Calculated properties

| crystal | symmetry | system | functional | result | experimental value |
|---|---|---|---|---|---|
| MgCuZn3 | Cmcm | - | r2SCAN meta-GGA | electric field gradient Vzz at Mg 1.20 ×10²¹ V/m²; electric field gradient asymmetry η at the magnesium nucleus 0.72; magnitude of the Mg quadrupole coupling constant 5.75 MHz; highest Mg NQR frequency 1.59 MHz; electric field gradient Vzz at Cu -3.13 ×10²¹ V/m²; electric field gradient asymmetry η at the copper nucleus 0.89 | - |
| La12Ni6Bi | Im-3 | - | r2SCAN meta-GGA | Fermi-level DOS including spin-orbit effects 1.18 per eV per atom | - |
| CdTe | F-43m | Br migration by the interstitial mechanism, zinc-blende, charge +1 | HSE06 hybrid DFT | 3D migration barrier 0.54 eV | - |
| PdSi64 | P-43m | - | HSE06 hybrid DFT | calculated fundamental gap including spin–orbit effects 1.10 eV | - |
| LiMnAs | P4/nmm | - | r2SCAN+rVV10 | volumetric mass density 4.42 g/cc; energy above the lowest-energy combination of other phases -60 meV/atom; cohesive energy 3.41 eV per atom | density 4.02 g/cm³ (LiMnP type, measured density) |
| MgCoAs | Pnma | - | r2SCAN meta-GGA | magnitude of the Co quadrupole coupling constant 43.3 MHz; highest Co NQR frequency 8.67 MHz; electric field gradient Vzz at As 4.23 ×10²¹ V/m²; electric field gradient asymmetry η at the arsenic nucleus 0.58; magnitude of the As quadrupole coupling constant 31.8 MHz; highest As NQR frequency 16.8 MHz | - |
| BaCa7 | Immm | - | r2SCAN meta-GGA | mean atomic volume 46 A^3/atom | - |
| Zr6Sn2O | P4/mnc | - | r2SCAN meta-GGA | absorptive part of the interband relative permittivity at 3 eV 15; absorptive part of the interband relative permittivity at 5 eV 11 | - |